LaSi2 (P6/mmm, #191) by DFT-r2SCAN => cell volume 65.10 Å³, number of formula units Z 1, volume per atom 21.70 Å³
LiOH·H2O (C2/m) by optB86b-vdW => unit cell volume (Z = 4) 181.9 Å³
W2V5 (I4/mmm, #139) by DFT-PBEsol => unit cell volume 192.9 Å³, number of atoms in the cell 14, volume per atom 13.78 Å³
SnTiSr2O6 (P4/mmm, #123) by rigid-ion Morse (force field) => unit cell volume 127.5 Å³, number of atoms in the cell 10, volume per atom 12.75 Å³
Nb3Au2S6Te (P-62m, #189) by r²SCAN+rVV10 => cell volume 230.7 Å³, number of atoms in the cell 12
MnK6O4 (P6_3mc, #186) by PBE+U => volume of the unit cell (Z = 2) 437.6 Å³
HgCd3STe3 (P3m1, #156) by Stillinger-Weber (force field) => unit cell volume 251.5 Å³, number of formula units Z 1
AlLaLi2 (Fm-3m, #225) by MACE-MPA-0 (machine-learned potential) => unit cell volume 336.4 Å³, number of formula units Z 4, volume per atom 21.03 Å³